formula; symmetry; case; method; remark; result
TiNbMoCu; F-43m; -1% biaxial strain in the (001) plane; WC; -; "electronic density of states near the Fermi level (within about 0.2 eV) 0.998 states/eV per atom; average vF 3.337 10⁵ m/s"
Mn3TiTc2O9; Cc; (11-1) surface; r2SCAN+U; may be polar; surface energy σ 1.5 J/m2
Ir3 O8 Ru1; Immm; -; r2SCAN; -; "DOS at EF with SOC 0.41 per eV per atom; cohesive energy including spin-orbit coupling 5.04 eV per atom"
Bi2Fe2Al2O9; Pbam; random alloy; r2SCAN+U; -; ΔEf -2.2 eV per atom